DFT results

r2SCAN meta-GGA gives IrPtBaO6 (P312) a G of 35.1 GPa, a Young's modulus E of 94.2 GPa, a Poisson's ratio (μ) of 0.34, a volumetric mass density of 7.47 g/cc, an incompressibility K of 94.5 GPa and a universal anisotropic index of 0.80.
GGA-PBEsol gives Cr8Mo (I4/mmm) a softest optical mode frequency at q = 0 (negative if unstable) of 164.1 cm^-1.
r2SCAN with HSE06 band edges gives an oxygen-site vacancy (VO) in ordered Mg0.75Zn0.25O (Cmmm) (Wyck. 4h, x/a = 0.25, y/b = 0, z/c = 0.5) (remark: further charges may be stable) a no. of unpaired e⁻ (charge +2) of 0.00, a no. of unpaired e⁻ (charge +1) of 1 and a no. of unpaired e⁻ (charge 0) of 0.00.
r2SCAN+rVV10 with HSE06 band edges predicts that the 2D heterostructure boron nitride/zirconium nitride iodide has a CBO (BN − ZrNI) of 3.13 eV.
r2SCAN meta-GGA gives Co6CrV (P-6m2) a volumetric mass density of 8.65 g/cc, a decomposition energy (negative if stable) of 95 meV per atom, an atomisation energy per atom of 4.51 eV atom⁻¹ and an electronic DOS g(E_F) of 0.75 per eV per atom.
GGA-PBEsol gives Mg2GeZn2O5 (R3m) a softest optical mode frequency at q = 0 (negative if unstable) of -61.46 cm^-1.
r2SCAN meta-GGA predicts that Zn3AuPd4 (P4/mmm) has an interband part of Im ε(ω) at a photon energy of 3 eV of 9.7 and an interband part of Im ε(ω) at a photon energy of 5 eV of 5.3.
r2SCAN meta-GGA gives ordered Mg2PtGe0.5Si0.5 (P-6m2) a N_5d(E_F) of Pt in states/(eV·Pt atom) of 0.13, a N_4s(E_F) of Ge in states/(eV·Ge atom) of 0.044, a N_4p(E_F) of Ge in states/(eV·Ge atom) of 0.33 and a N_3p(E_F) of Si in states/(eV·Si atom) of 0.36.